{"compound": "tetragonal CuInS2(110) covered by cubic BeTe(110)", "method": "r²SCAN+rVV10 with HSE06 band edges", "valence band offset (BeTe relative to CuInS2) [eV]": 0.53}
{"compound": "HfO2(100) (Pca2_1) covered by rhombohedral NiTiO3(10-11)", "method": "r²SCAN+rVV10 with HSE06 band edges", "valence band offset (NiTiO3 relative to HfO2) [eV]": 0.33, "conduction band offset (NiTiO3 relative to HfO2) [eV]": -1.54}
{"compound": "P63mc AlN(10-10) on P21/c Ba2Bi2O5(100)", "method": "r²SCAN+rVV10 with HSE06 band edges", "valence band offset (AlN relative to Ba2Bi2O5) [eV]": -0.0473, "conduction band offset (AlN relative to Ba2Bi2O5) [eV]": 2.87}
{"compound": "tetragonal ZnGeP2(110) covered by monoclinic Ga2Se3(010)", "method": "r²SCAN+rVV10 with HSE06 band edges", "valence band offset (Ga2Se3 relative to ZnGeP2) [eV]": -0.718, "conduction band offset (Ga2Se3 relative to ZnGeP2) [eV]": -0.529}
{"compound": "tetragonal Ba2SnO4(001) covered by orthorhombic PbZrO3(001)", "method": "r²SCAN+rVV10 with HSE06 band edges", "valence band offset (PbZrO3 relative to Ba2SnO4) [eV]": 0.774, "conduction band offset (PbZrO3 relative to Ba2SnO4) [eV]": -0.114}
{"compound": "tetragonal AlInP2(100) [zincblende (110)] covered by cubic ZnSe(110)", "method": "r²SCAN+rVV10 with dielectric-dependent hybrid r²SCAN band edges", "remark": "not checked against measurements", "valence band offset (ZnSe relative to AlInP2) [eV]": -0.52, "conduction band offset (ZnSe relative to AlInP2) [eV]": -0.14}
{"compound": "tetragonal BaSrTi2O6(100) [perovskite (110)] covered by cubic ThO2(110)", "method": "r²SCAN+rVV10 with HSE06 band edges", "valence band offset (ThO2 relative to BaSrTi2O6) [eV]": -0.04, "conduction band offset (ThO2 relative to BaSrTi2O6) [eV]": 2.68}
{"compound": "trigonal CaMg2Bi2(0001) covered by rhombohedral CuAlO2(01-12)", "method": "r²SCAN+rVV10 with HSE06 band edges", "valence band offset (CuAlO2 relative to CaMg2Bi2) [eV]": -3.02}
{"compound": "orthorhombic InI(111) covered by tetragonal InGaP2(112) [zincblende (110)]", "method": "r²SCAN+rVV10 with HSE06 band edges", "valence band offset (InGaP2 relative to InI) [eV]": -0.34, "conduction band offset (InGaP2 relative to InI) [eV]": 0.03}
{"compound": "trigonal BaMg2Sb2(0001) covered by cubic CaO(100)", "method": "r²SCAN+rVV10 with HSE06 band edges", "valence band offset (CaO relative to BaMg2Sb2) [eV]": -2.77, "conduction band offset (CaO relative to BaMg2Sb2) [eV]": 1.38}
{"compound": "C2/m As2Te3(100) on Pnnm FeP2(010)", "method": "r²SCAN+rVV10 with HSE06 band edges", "valence band offset (As2Te3 relative to FeP2) [eV]": 1.00, "conduction band offset (As2Te3 relative to FeP2) [eV]": 0.0507}
{"compound": "I-42d ZnGeAs2(110) on P3121 Se(10-10)", "method": "r²SCAN+rVV10 with HSE06 band edges", "valence band offset (ZnGeAs2 relative to Se) [eV]": 0.44, "conduction band offset (ZnGeAs2 relative to Se) [eV]": -0.12}
{"compound": "cubic GaSb(110) covered by cubic CdSe(110)", "method": "r²SCAN+rVV10 with dielectric-dependent hybrid r²SCAN band edges", "valence band offset (CdSe relative to GaSb) [eV]": -1.63}
{"compound": "orthorhombic CuSbS2(001) covered by orthorhombic GeSe(100)", "method": "r²SCAN+rVV10 with HSE06 band edges", "valence band offset (GeSe relative to CuSbS2) [eV]": 0.735, "conduction band offset (GeSe relative to CuSbS2) [eV]": 0.427}
{"compound": "tetragonal CuAlTe2(001) covered by orthorhombic CaPtO3(011)", "method": "r²SCAN+rVV10 with HSE06 band edges", "valence band offset (CaPtO3 relative to CuAlTe2) [eV]": -1.57, "conduction band offset (CaPtO3 relative to CuAlTe2) [eV]": -0.577}
{"compound": "trigonal SiO2(10-10) covered by monoclinic InNbO4(010)", "method": "r²SCAN+rVV10 with HSE06 band edges", "valence band offset (InNbO4 relative to SiO2) [eV]": -0.460, "conduction band offset (InNbO4 relative to SiO2) [eV]": -3.46}
{"compound": "rhombohedral Ba2PCl(10-14) covered by cubic BaSe(100)", "method": "r²SCAN+rVV10 with HSE06 band edges", "valence band offset (BaSe relative to Ba2PCl) [eV]": -0.792, "conduction band offset (BaSe relative to Ba2PCl) [eV]": 0.0599}
{"compound": "hexagonal CdSe(11-20) covered by monoclinic TaON(100)", "method": "r²SCAN+rVV10 with HSE06 band edges", "valence band offset (TaON relative to CdSe) [eV]": -1.27, "conduction band offset (TaON relative to CdSe) [eV]": 0.346}
{"compound": "cubic Ge(100) covered by hexagonal BeO(11-20)", "method": "r²SCAN+rVV10 with HSE06 band edges", "valence band offset (BeO relative to Ge) [eV]": -4.59, "conduction band offset (BeO relative to Ge) [eV]": 4.34}
{"compound": "cubic Si(100) covered by cubic SrTiO3(100)", "method": "r²SCAN+rVV10", "remark": "this method missed its lab check", "valence band offset (SrTiO3 relative to Si) [eV]": -2.39, "conduction band offset (SrTiO3 relative to Si) [eV]": -0.87, "measured": "the interface of Si with SrTiO3: valence band offset = 2.65 eV (Si's edge is the higher, film, depends on oxygen content, XPS), conduction band offset = 0 eV (in size, photoemission)"}
{"compound": "SiC(110) (F-43m) covered by cubic Bi4Si3O12(110)", "method": "r²SCAN+rVV10 with HSE06 band edges", "valence band offset (Bi4Si3O12 relative to SiC) [eV]": -2.12}